Computed values

Compound & Symmetry & Case & Theory & Result \\
\hline
CrSbS₃ & Pnma, #62 & transition: Curie & PBE force theorem & θCW (magnetic force theorem) 111 K; spin-wave bandwidth (magnetic force theorem) 34 meV; Dsw (magnetic force theorem) 28 meV Å² \\
CsGeF₅ & C222₁, #20 & - & DFT-PBE & mass density 3.72 g/cc; atomisation energy per atom 4.10 eV/atom \\